Simulation summary

According to PET-OMat-S (machine-learned potential), orthorhombic Fe6Al3VSi2 (Cmmm) (uniaxial ε_[001] = +1.6%, ε⊥ = 0) has a lowest optical phonon at the zone centre (negative if imaginary) of 181.4 cm⁻¹.
At the r²SCAN level, orthorhombic LaCo2Ga3 (Cmcm) shows a mean Bader charge (La) of 1.38 e, a mean Bader charge (Co) of -0.33 e and a mean Bader charge (Ga) of -0.24 e.